DFT results

Ni2PtCu2Zn2 (space group C2/m)
functional: r2SCAN
Zn 3d orbital occupancy per atom: 10
occupied Zn 3d band centre relative to E_F: -7.60 eV

ordered AlP0.25As0.5Sb0.25 (space group R3m)
functional: r²SCAN+D4
electron effective mass m*: 0.33 m₀